crystal	symmetry	case	functional	remark	result
BaFe2Si2O7	P21/c	-	r2SCAN+U	-	valence band effective density of states N_v at room temperature 5.5e+20 cm⁻³; energy separation to the next valence band of the same spin 0.00 eV; separation of the valence-band edges of the two spin channels 0.07 eV
SrCaGe	P6̄2m, No. 189	-	r²SCAN	-	shortest Ca–Ge bond length 3.05 Å; shortest Sr–Ge bond length 3.39 Å
Sr₂AlO₄	I4/mmm, No. 139	-	r²SCAN	-	dω_max/dP 11.1 cm-1/GPa; Grüneisen constant of the highest-frequency vibration 2.23; minimum phonon Gruneisen parameter with a low-frequency cutoff of 50 cm-1 0.33; incompressibility 124 GPa
LaSbF₈	P2₁/m, No. 11	-	HSE06	-	computed minimum direct energy gap 6.42 eV; computed energy gap including spin-orbit interaction 6.41 eV; computed min. direct gap (incl. SOC) 6.41 eV
SnSiGe₂	R3m, No. 160	pressure: 2 GPa	rSCAN	-	computed VBM–CBM gap 0.00 eV
NiAs-type BaO	P63/mmc	interstitial H, in the growth that favours it most	r2SCAN with HSE06 band edges	further charges may be stable	E_f(q = -1, E_F = E_VBM) 4.38 eV
CoNiCu₂	P6̄m2, No. 187	Au_Ni center, 1/9 substitution	r²SCAN	-	D(E) averaged from about 0.4 eV below to about 0.4 eV above E_F 0.693 states/eV per atom; near-E_F spin polarization -42.28 %; net spin magnetisation per cell 18.87 μ_B; largest single-site spin moment (m_max) 1.981 μ_B
TiTa₅Mo₆	Immm, No. 71	-	r²SCAN	-	density of states at the Fermi level 0.88 per eV per atom
LiTl₂VCl₆	C2/m, No. 12	-	r2SCAN+U+rVV10 shifted to the HSE06 gap	-	refractive index n for 589 nm light polarised at 23° to the c axis 1.98; RI at 589 nm (vibration direction 24° from a) 2.01; index of refraction along b at a wavelength of 589 nm 2.02
K₂Ni(CO₃)(PO₄)	P2₁/m, No. 11	-	HSE06	-	computed minimum direct energy gap 1.49 eV
ZnTe	-	Ptᵢ migration, q = 0	RPA+ on r2SCAN's orbitals	this method missed its lab check	barrier to long-range migration in 3D 0.55 eV
PrErH₂Cl₄	P6̄m2, No. 187	Clᵢ center, Δμ from equilibrium with the host's decomposition products	r2SCAN+rVV10 with HSE06 band edges	-	formation energy (E_F = E_g/2) 3.61 eV
MgRh₄Zn₂Si	P4/mmm, No. 123	-	r²SCAN	-	C11 332 GPa; C12 122 GPa; C13 132 GPa; C33 276 GPa; C44 103 GPa; C66 89.6 GPa
InSiPo	R3̄m, No. 166	-	HSE06	-	computed VBM–CBM gap 0.49 eV
ZrTi₃Co₂Ni₂Ge₄	Pm, No. 6	pressure: 1.5 GPa	r²SCAN	-	lattice parameter a 6.300 Å; b 3.760 Å; lattice parameter c 7.083 Å; volumetric mass density 7.527 g cm⁻³; nearest-neighbor distance averaged over all atoms 2.443 Å; shortest center-to-vertex distance in the Ge coordination polyhedron 2.332 Å
ScZrRhCu	F4̄3m, No. 216	under biaxial strain of +2.25% in the (001) plane	HISS	-	computed VBM–CBM gap 0.00 eV
V₄CdO₁₀	Amm2, No. 38	+1.5% strain along [001], no Poisson relaxation	SevenNet-0 (machine-learned potential)	-	ΔE vs. the undeformed cell 0.523 meV atom⁻¹; uniaxial tensile stress (negative in compression) 0.711 GPa
Sc₄Pt₃Ge	R3̄m, No. 166	-	r²SCAN	-	interband ε_2 at 0.5 eV 77; interband ε_2 at 0.75 eV 41; interband ε_2 at 1 eV 24; interband ε_2 at 1.25 eV 16; interband ε_2 at 1.5 eV 12; interband ε_2 at 2 eV 8.4
NbCuZn	P-6m2	-	PET-MAD-S 1.6 (machine-learned potential)	-	isotropic shear modulus μ (Hill approximation) 58.08 GPa; Young's modulus E in the Hill approximation 153.1 GPa; elastic constant C11 228.5 GPa; elastic constant C12 90.07 GPa; elastic constant C13 112.0 GPa; elastic constant C33 179.7 GPa
MgSO₄	Cmcm, No. 63	-	r²SCAN	-	rms displacement of Mg along the a axis at 298 K 0.089 Å; rms vibrational amplitude of Mg in the b direction at 298 K 0.078 Å; rms vibrational amplitude of magnesium in the c direction at 298 K 0.078 Å; rms displacement of S along the a axis at 298 K 0.060 Å; rms vibrational amplitude of S in the b direction at 298 K 0.064 Å; rms vibrational amplitude of sulfur in the c direction at 298 K 0.073 Å
K₂MgV₂O₇	P4₂/mnm, No. 136	-	r²SCAN	-	band-gap shift per unit pressure 6.2 meV/GPa; computed bandgap volume deformation potential α_V -0.24 eV; computed direct band gap deformation potential ∂E_g,dir/∂ln V -0.16 eV; hydrostatic bulk modulus 39.0 GPa
LiBiF₆	P312, No. 149	-	r²SCAN	-	lowest q = 0 optical phonon frequency ν_opt (minus sign if imaginary) 116.5 cm-1
CsCl-type MnRh	-	under biaxial strain of +1.6% in the (110) plane	r²SCAN	without LO-TO splitting	top zone-centre optical mode 234 cm-1
Ca₂ZnO₃	Cmc2₁, No. 36	-	r²SCAN	-	compression modulus 101 GPa